crystal, symmetry, theory, result
Cs4Au2SbP, Amm2, r2SCAN50, cell volume (16 atoms) 616.8 Å³
Ni3Fe3Cu2, Cmmm, GGA-PBEsol, cell volume (16 atoms) 175.6 Å³
AuTaN2, P-1, r²SCAN, cell volume 159.6 Å³; number of atoms in the cell 12
CaMg2NP, P4/mmm, r²SCAN, cell volume 82.70 Å³; number of atoms in the cell 5; volume per atom 16.54 Å³
GeAlGaO4, Cc, MACE-MPA-0 (machine-learned potential), cell volume 422.7 Å³; number of formula units Z 4
V2Ir3In, P4/mmm, PET-OMat-S (machine-learned potential), cell volume 90.26 Å³; number of formula units Z 1
PtNi3, Cmmm, EAM (force field), cell volume (Z = 2) 91.90 Å³
CaVF5, C2/c, PBE+U, cell volume 424.8 Å³; number of atoms in the cell 28
Zr3S3Se2Te, Cm, r2SCAN+D3(BJ), cell volume (18 atoms) 457.8 Å³
YScCO, P63mc, MACE-MPA-0+D3(BJ) (machine-learned potential), cell volume 122.1 Å³; number of atoms in the cell 8; volume per atom 15.27 Å³
H-phase Ti2AlN, -, PET-OMat-S (machine-learned potential), cell volume (8 atoms) 106.1 Å³
Ag2CdMg, P4/mmm, GGA-PBE, cell volume 75.91 Å³; number of formula units Z 1
La12Ru6In, Im-3, r²SCAN, cell volume (Z = 2) 1102 Å³
B2 UBi, -, SevenNet-l3i5 (machine-learned potential), cell volume (2 atoms) 56.15 Å³
Sc3As2Bi, P63/mmc, r²SCAN, cell volume (12 atoms) 271.5 Å³
PbInF7, P21, r2SCAN+rVV10, cell volume 245.5 Å³; number of atoms in the cell 18
Bi2Hg3S2Cl8, C2/m, r2SCAN-L, cell volume 821.4 Å³; number of atoms in the cell 30
RbFeMo2O8, P-3m1, GGA-PBE, cell volume 223.4 Å³; number of formula units Z 1; volume per atom 18.62 Å³
BaPd2PbAs, I4/mmm, r²SCAN, cell volume 467.0 Å³; number of atoms in the cell 20; volume per atom 23.35 Å³
NaPd4As3, Imm2, r²SCAN, cell volume 284.0 Å³; number of atoms in the cell 16; volume per atom 17.75 Å³
TlGa2S2, P-6m2, r2SCAN+rVV10, cell volume 115.5 Å³; number of atoms in the cell 5; volume per atom 23.10 Å³
InHf2SbO8, P2, r2SCANh, cell volume (12 atoms) 144.8 Å³
ThAl3, P63/mmc, r2SCAN+rVV10, cell volume 168.4 Å³; number of formula units Z 2
Si2CGe, P3m1, GGA-PBEsol, cell volume 178.4 Å³; number of atoms in the cell 12